| crystal | symmetry | theory | κl,avg (300 K, phonon BTE, r2SCAN) [W m-1 K-1] | smallest principal value of the lattice thermal conductivity tensor at room temperature from the Boltzmann transport equation with r²SCAN [W m-1 K-1] | κL,max/κL,min at room temperature (r2SCAN, BTE) | r2SCAN BTE mode-averaged phonon linewidth normalized by frequency at room temperature [%] | relative coherence contribution to the lattice thermal conductivity at room temperature (BTE, r2SCAN) [%] |
|---|---|---|---|---|---|---|---|
| CdSb2Zn | No. 29 | Boltzmann equation in r²SCAN | 1.43 | 1.29 | 1.18 | 4.47 | 9.43 |